## GeTc2O6(110) surface in P4_2/mnm
r²SCAN results
surface IP: 6.26 eV

## langasite-type La3Ga5SnO14, neutral vacant gallium site, site 2d at 1/3 2/3 0.47, Ga-rich
r²SCAN results
defect formation energy: 7.94 eV

## Cu2CoB2O6 in P2_1/c
r²SCAN+U results
distance to the convex hull: 47 meV atom⁻¹
density: 4.59 g/cm^3

## La4N2S3 in C2/c
r²SCAN results
remark: without LO-TO splitting
maximum zone-center phonon frequency (no LO-TO splitting): 539 cm⁻¹

## Ti3Zn4 in R-3
r²SCAN results
first-neighbor distance r(Ti–Zn): 2.65 angstrom
shortest Zn–Zn distance: 2.66 angstrom

## Sc2RuZn3(10-11) surface in R-3m, outermost layer half a plane of Sc, subsurface Zn
r²SCAN results
vacuum work function: 3.79 eV

## PtCu2Zn in Pmmn
r²SCAN results
ρλ figure of merit along the worst transport axis: 10.4 ×10⁻¹⁶ Ω m²

## KAgIBr6 in P1
r²SCAN+rVV10 shifted to the HSE06 gap results
RI (long-wavelength limit): 3.39
ion-clamped dielectric constant: 11.5
refractive index at a wavelength of 589 nm: 2.17
birefringence in the long-wavelength limit: 3.055
birefringence value (Δn) at λ = 589 nm: 1.840
photon energy at which the direct absorption coefficient reaches 1 μm⁻¹: 1.06 eV

## Zr0.53Ti0.47O2 glass
r²SCAN+rVV10 results
remark: a learned potential made the glass
Cahill-Pohl minimum thermal conductivity at room temperature: 1.1 W/m·K
high-temperature k_min from the Cahill model: 1.3 W/m·K
v_L: 6.24 km/s
shear wave velocity: 3.24 km/s

## Sc3FeAl3Si2 in P-62m
r²SCAN results
principal EFG component V_zz at the Sc site: 1.08 ×10²¹ V/m²
η of the EFG at Sc: 0.38
magnitude of the Sc quadrupole coupling constant: 5.76 MHz
highest pure quadrupole resonance frequency of scandium: 1.22 MHz
principal EFG component V_zz at the Fe site: -0.94 ×10²¹ V/m²
η of the EFG at Fe: 0.00

## Mn15O20Br6 in Fm-3m
r²SCAN+U results
rms vibrational amplitude of manganese along a single axis at T = 0 K: 0.039 angstrom
rms vibrational amplitude of oxygen along a single axis at T = 0 K: 0.054 angstrom
rms vibrational amplitude of bromine along a single axis at T = 0 K: 0.045 angstrom

## Cu2InGaSe4 in I-4
r²SCAN+SOC results
remark: The undoped crystal's own electrons and holes change the coefficient by 10 μV/K or more up to 10¹⁹ per cm³ at 600 K and up to 10²⁰ at 900 K, and the second set's often at heavier doping and lower temperature too. Those values, of which some even have their sign reversed, hang on the gap, and on giving electrons and holes the same relaxation time. r2SCAN usually makes a gap too narrow. HSE06 gives these bands a gap of 1.03 eV
undoped electrical conductivity over relaxation time along the a axis at room temperature: 0.0072 ×10¹⁸ per Ω m s
undoped electrical conductivity over relaxation time along the a axis at 600 K: 0.28 ×10¹⁸ per Ω m s
undoped electrical conductivity over relaxation time along the a axis at 900 K: 1.1 ×10¹⁸ per Ω m s
c-axis electrical conductivity per relaxation time σ/τ of the undoped material at room temperature: 0.0069 ×10¹⁸ per Ω m s
c-axis electrical conductivity per relaxation time σ/τ of the undoped material at 600 K: 0.26 ×10¹⁸ per Ω m s
c-axis electrical conductivity per relaxation time σ/τ of the undoped material at 900 K: 1.0 ×10¹⁸ per Ω m s